* B4C3 [P63/m, hexagonal]: r²SCAN unit cell volume 109.6 Å³, number of atoms in the cell 14, volume per atom 7.830 Å³
* 1T-Te2Ti [P-3m1, trigonal]: r²SCAN+rVV10 unit cell volume (3 atoms) 82.08 Å³
* Be2C3N3Ta4 [R-3m, rhombohedral]: r²SCAN volume of the unit cell (hexagonal axes) 368.3 Å³, number of atoms in the cell 36
* Mg4S2SeTe [P-4m2, tetragonal]: PET-OMat-S (machine-learned potential) unit-cell volume 212.8 Å³, number of atoms in the cell 8, volume per atom 26.60 Å³
* CaAc2O4 [I4/mmm]: MACE-MPA-0 (machine-learned potential) conventional cell volume 241.5 Å³, number of atoms in the cell 14
* MoPb2 [P6222]: LDA unit cell volume 189.2 Å³, number of atoms in the cell 9
* RbPdAuCl4 (rubidium palladium gold chloride) [P-1, triclinic]: r²SCAN unit cell volume (Z = 2) 431.1 Å³
* Pt-Fe compound PtFe2 [P-3m1, trigonal]: PBE unit cell volume (Z = 1) 40.79 Å³
* chalcopyrite N2SnZn: r²SCAN volume of the unit cell (Z = 4) 215.7 Å³
* perovskite KO3Ta: PET-OMat-S (machine-learned potential) unit cell volume 65.29 Å³, number of formula units Z 1
* Sm2TiAlO6 (samarium titanium aluminum oxide) [P4/mmm, tetragonal]: PBE unit-cell volume 114.4 Å³, number of atoms in the cell 10
* Co4Fe7Ni4Pd4Pt [I4mm, tetragonal]: PBEsol volume of the conventional unit cell 478.4 Å³, number of atoms in the cell 40, volume per atom 11.96 Å³
* Eu-Ir-Cu compound Eu2IrCu3 [R-3m, rhombohedral]: r²SCAN unit cell volume (hexagonal axes) 314.5 Å³, number of atoms in the cell 18, volume per atom 17.47 Å³
* Mn-Pt-Ga compound MnPtGa [F-43m, cubic]: PBEsol (remark: not the ground state) cell volume V 205.1 Å³, number of atoms in the cell 12
* AlNb4N5 (aluminum niobium nitride) [P63/mmc, hexagonal]: r²SCAN unit cell volume 206.0 Å³, number of atoms in the cell 20
* Mo5B3 (molybdenum boride) [I4/mcm, tetragonal]: r²SCAN conventional cell volume 375.7 Å³, number of atoms in the cell 32